* tetragonal SnTi2SiO8 (#119): DFT (PBEsol) unit cell volume (24 atoms) 258.6 Å³
* tetragonal ZnAgAu2 (#123): HSE06 hybrid DFT volume of the conventional unit cell (Z = 1) 66.92 Å³
* layered RhLiO2: r2SCAN meta-GGA unit cell volume (hexagonal axes) 112.6 Å³, number of atoms in the cell 12
* CaYSi3 (Cmcm): r2SCAN meta-GGA conventional cell volume 414.4 Å³, number of atoms in the cell 20, volume per atom 20.72 Å³
* WPd2Ag (P4/mmm): EAM (force field) cell volume (4 atoms) 65.60 Å³
* monoclinic Sn2Ba6NI (#14): HSEsol unit cell volume (Z = 2) 794.0 Å³, volume per atom 39.70 Å³
* orthorhombic Ga2InAs3 (#44): DFT (PBE) cell volume V (12 atoms) 306.7 Å³
* PbHgZnS3 (C2): r2SCAN meta-GGA unit cell volume (24 atoms) 558.0 Å³
* tetragonal Bi2Ca4O (#139): PBEsol+D3(BJ) unit-cell volume 344.9 Å³, number of formula units Z 2
* monoclinic Sn3HfS6Se2 (#8): DFT (PBEsol) unit-cell volume 570.7 Å³, number of formula units Z 2
* AlO(OH) (Pmn21): SCAN unit cell volume 56.00 Å³, number of formula units Z 2
* tetragonal CdK2SiS4 (#121): DFT (PBEsol) cell volume 438.5 Å³, number of formula units Z 2, volume per atom 27.41 Å³
* Ti5Si2O (Immm): r2SCAN meta-GGA volume of the unit cell (16 atoms) 225.8 Å³
* stillwellite-type lanthanum borogermanate (#144): r2SCAN meta-GGA cell volume V (24 atoms) 292.6 Å³
* trigonal LiNaTeF6 (#149): r2SCAN meta-GGA unit cell volume (Z = 1) 117.6 Å³
* rock-salt indium monoselenide (#225): HSE12s volume of the unit cell (Z = 4) 200.0 Å³